{"formula": "Zn0.875Ni0.125TiO3", "sg": "No. 148", "case": "randomly mixed alloy", "xc": "r2SCAN+U", "mean nearest-neighbour Ni–O distance [angstrom]": 2.09, "mean nearest-neighbour Zn–O distance [angstrom]": 2.12}